DFT-HSE06 run on CSe2 (P6_3/mmc, hexagonal), at a pressure of 4 GPa (remark: doubtful: it includes the strain energy of another functional's geometry) finished: enthalpy relative to the P42/mnm phase = 813.7 meV per atom